At the DFT (PBEsol) level, RbCd4P2Bi (C2/m, #12) shows a unit cell volume of 437.6 Å³ and a number of atoms in the cell of 16.